First-principles data

We ran r²SCAN on Y2LuCd3 (P-3m1) and found that its cell volume is 153.0 Å³ and its number of atoms in the cell is 6.